When Cr₃Si (space group Pm-3n, No. 223) is calculated with MS2, the cell volume V is 89.68 Å³ and the number of formula units Z is 2.

When MgCaO₂ (space group R-3m, No. 166) is calculated with DFT-r2SCAN, the cell volume V (hexagonal axes) is 137.2 Å³ and the number of atoms in the cell is 12.

When Al₂CdTe₄ (space group Fd-3m, No. 227) is calculated with MACE-MPA-0+D3(BJ) (machine-learned potential), the cell volume V is 1610 Å³, the number of atoms in the cell is 56 and the volume per atom is 28.75 Å³.

We ran DFT-PBEsol on PtFeSr (space group Imma, No. 74) and found that its cell volume V (12 atoms) is 222.9 Å³ and its volume per atom is 18.57 Å³.

We ran BLYP on CaVO2H (space group P4/mmm) (remark: not the ground state; doubtful) and found that its cell volume V (Z = 1) is 53.87 Å³ and its volume per atom is 10.77 Å³.

When LaTlRb₂Cl₆ (space group P2₁/c, No. 14) is calculated with r²SCAN+rVV10, the cell volume V is 678.2 Å³ and the number of atoms in the cell is 20.

When TiHfSrBaO₆ (space group Pmm2, No. 25) is calculated with DFT-PBEsol, the cell volume V is 132.4 Å³ and the number of atoms in the cell is 10.

We ran DFT (LDA) on Ba₃S₂Se (space group P-3m1, No. 164) and found that its cell volume V (Z = 1) is 193.0 Å³.

We ran LC-ωPBE on KTlAu2I4 (space group I222) and found that its cell volume V (16 atoms) is 631.5 Å³.

When NpRbF₆ (space group R-3, No. 148) is calculated with DFT-r2SCAN, the cell volume V (hexagonal axes, 24 atoms) is 412.3 Å³.

When Pb₃BPO₃ (space group P6₃/mmc, No. 194) is calculated with DFT-PBE, the cell volume V is 307.2 Å³ and the number of atoms in the cell is 16.

When Pd2AuZn (space group P4/mmm) is calculated with DFT-r2SCAN, the cell volume V is 60.97 Å³ and the number of formula units Z is 1.

We ran r²SCAN+D4 on CdSr₂TeO₆ (space group C2/m, No. 12) and found that its cell volume V (Z = 2) is 273.3 Å³.

We ran DFT-PBEsol on Rh2AgGe (space group Fm-3m) and found that its cell volume V is 229.9 Å³ and its number of atoms in the cell is 16.

We ran PET-OMAD-S (machine-learned potential) on W₂MoO₉ (space group Cmmm, No. 65) and found that its cell volume V (Z = 2) is 360.2 Å³.

We ran SevenNet-0 (machine-learned potential) on Al₂ScIn₃Sb₆ (space group Pmm2, No. 25) and found that its cell volume V is 412.2 Å³, its number of atoms in the cell is 12 and its volume per atom is 34.35 Å³.

When MgCaSr₂Cl₈ (space group Cmmm, No. 65) is calculated with MACE-MPA-0 (machine-learned potential), the cell volume V (24 atoms) is 717.7 Å³.

When SnAuCu (space group P4₂/mmc, No. 131) is calculated with DFT-PBEsol, the cell volume V is 112.5 Å³ and the number of atoms in the cell is 6.

When MnTlO₄ (space group Pnma, No. 62) is calculated with DFT-r2SCAN, the cell volume V is 374.9 Å³ and the number of atoms in the cell is 24.

We ran r²SCAN+rVV10 on Cd3Se2Te (space group P-3m1) and found that its cell volume V is 146.5 Å³ and its number of formula units Z is 1.

We ran DFT (LDA) on AgCd2Ga (space group R3m) and found that its cell volume V (hexagonal axes, Z = 3) is 221.3 Å³ and its volume per atom is 18.44 Å³.

We ran PET-OMat-S (machine-learned potential) on BiSnCuAg (space group P3m1, No. 156) and found that its cell volume V (Z = 1) is 92.66 Å³ and its volume per atom is 23.16 Å³.

When 2H delafossite InCuO₂ is calculated with PBEsol+D3, the cell volume V is 107.8 Å³ and the number of formula units Z is 2.

We ran r²SCAN+rVV10 on ZrCr₂Na₃Te₆ (space group C2/m, No. 12) and found that its cell volume V (24 atoms) is 651.6 Å³.

We ran DFT-PBEsol on GaIrTiMg (space group F-43m, No. 216) and found that its cell volume V is 235.8 Å³, its number of formula units Z is 4 and its volume per atom is 14.74 Å³.

When gahnite (Al₂ZnO₄) is calculated with rSCAN, the cell volume V is 525.2 Å³ and the number of atoms in the cell is 56.

When Al₃AgPtRh (space group P4mm, No. 99) is calculated with DFT-PBE, the cell volume V (Z = 1) is 89.64 Å³.

We ran rVV10 on H₄GeNCl₃ (space group R3, No. 146) (remark: doubtful: it relaxed to a cell whose proportions differ from the given one's by over 8%) and found that its cell volume V (hexagonal axes, Z = 3) is 465.5 Å³.

We ran DFT-r2SCAN on Tl4Zr3O12 (space group P-1) and found that its cell volume V (Z = 1) is 253.8 Å³.

When In4N2AsSb (space group P3m1) is calculated with LAK, the cell volume V is 192.0 Å³ and the number of formula units Z is 1.

When CuAl2-type NiTa₂ is calculated with DFT-r2SCAN, the cell volume V (Z = 4) is 185.4 Å³.

We ran DFT-r2SCAN on YIn3O3 (space group I4132) and found that its cell volume V (Z = 8) is 1021 Å³.